compound, symmetry, functional, result
Rh3Sn, "P6_3/mmc, hexagonal", DFT (PBEsol), unit cell volume (Z = 2) 119.2 Å³; volume per atom 14.90 Å³
Ba2Pt6SiAs, "R-3m, rhombohedral", MACE-MPA-0 (machine-learned potential), cell volume V (hexagonal axes) 650.0 Å³; number of formula units Z 3